Calculated properties

## rhombohedral CuLaO3, Cu/La site exchange, charge: 0
r²SCAN results
swap energy ΔE_swap for two nearby atoms: 5.93 eV

## CaPdBN (space group P4/nmm), B and Pd on each other's sites, charge: 0
r²SCAN results
remark: ends as another defect, in which an exchanged atom lies far from the site that it was given
swap energy ΔE_swap for two nearby atoms: 5.00 eV

## stannite copper manganese tin selenide (space group I-42m), Cu/Mn site exchange, charge: 0
r²SCAN results
swap energy ΔE_swap for two nearby atoms: 0.16 eV